Computed values

1. tetragonal ThMnCuGe$_{2}$ in P4$_{2}$/mmc: r2SCAN energy above the convex hull of competing phases 9 meV atom⁻¹, density of states at the Fermi level 0.29 per eV per atom
2. MgCuIn in P-62m: r2SCAN energy above the convex hull of competing phases 30 meV atom⁻¹, density of states at the Fermi level 0.28 per eV per atom
3. Th2N2Te in I4/mmm: r2SCAN+rVV10 energy above the convex hull of competing phases -360 meV atom⁻¹
4. monoclinic Na$_{2}$CO$_{3}$ (soda ash) in C2: r2SCAN energy above the convex hull of competing phases -235 meV atom⁻¹